First-principles data

Compound & Method & Remark & Result \\
\hline
KMgF$_3$(100)/Si(110) stack, coincidence cell 3 & r²SCAN+rVV10 & - & ideal work of separation (W$_{sep}$) 0.452 J/m²; shortest nearest-neighbour distance across the interface 1.69 Å; interfacial dipole shift -1.48 eV \\
CsF(100)/CsPbF$_3$(100) stack & r²SCAN+rVV10 & - & ideal work of separation (W$_{sep}$) 0.288 J/m²; shortest nearest-neighbour distance across the interface 2.91 Å; interfacial dipole shift -0.347 eV \\
R-3m Ba2NF(0001) on I4/mmm Ca4As2O(101) & r²SCAN+rVV10 & - & ideal work of separation (W$_{sep}$) 1.04 J/m²; shortest nearest-neighbour distance across the interface 2.17 Å; interfacial dipole shift -0.14 eV \\
Cu$_3$TaTe$_4$(100)/NaBr(100) stack & r²SCAN+rVV10 & - & ideal work of separation (W$_{sep}$) 0.477 J/m²; shortest nearest-neighbour distance across the interface 2.62 Å; interfacial dipole shift 0.309 eV \\
Sc(0001)/orthorhombic perovskite-type LaScO$_3$(001) stack & r²SCAN+rVV10 & this method failed a lab check: a work of adhesion's change between two substrates & separation work 2.13 J/m²; W$_{ad}$ (capped at 2γ_metal) 2.13 J/m²; θ$_c$ 64.9 deg \\
TiSi$_2$(010) [Cmcm]/Sr$_4$As$_2$O(001) stack & r²SCAN+rVV10 & this method failed a lab check: work of separation & ideal work of separation (W$_{sep}$) 1.28 J/m² \\
LiI(100)/InGaAs$_2$(100) [zincblende (110)] stack, coincidence cell 3 & r²SCAN+rVV10 & - & ideal work of separation (W$_{sep}$) 0.217 J/m²; shortest nearest-neighbour distance across the interface 2.77 Å; interfacial dipole shift -0.372 eV \\
PdSi(011)/PtSi(011) stack & r²SCAN+rVV10 & - & ideal work of separation (W$_{sep}$) 2.94 J/m²; shortest nearest-neighbour distance across the interface 2.44 Å; contact potential difference V$_{CPD}$ -0.152 eV \\